Calculated properties

BaCu2Sn (R-3m)
functional: r2SCAN
imaginary part of the interband dielectric function at 0.5 eV: 28
imaginary part of the interband dielectric function at 0.75 eV: 19
imaginary part of the interband dielectric function at 1 eV: 17
imaginary part of the interband dielectric function at 1.25 eV: 17
imaginary part of the interband dielectric function at 1.5 eV: 13
imaginary part of the interband dielectric function at 2 eV: 14

YIrCuGe2 (I-4m2)
functional: r2SCAN
absorption cross section per particle volume (C_abs/V) for a small sphere immersed in water, 400 to 700 nm: 19 μm²/μm³
absorption cross section per particle volume (C_abs/V) for a small sphere immersed in water, 700 to 1350 nm: 7.1 μm²/μm³